First-principles data

| formula | space group | case | experiment | functional | remark | calculated optical gap [eV] |
|---|---|---|---|---|---|---|
| chalcopyrite AgFeSe2 | I-42d, tetragonal | r²SCAN-relaxed geometry | band gap 0.23 eV (chalcopyrite) | r2SCAN with independent particles and HSE06's gap, where absorption reaches 1 per μm | by direct transitions alone, 0.14 eV above the indirect gap | 1.82 |